Computed values

orthorhombic BaLa2O4 (space group Cmcm, #63) was studied in r2SCAN, where its conventional cell volume (28 atoms) equals 515.2 Å³.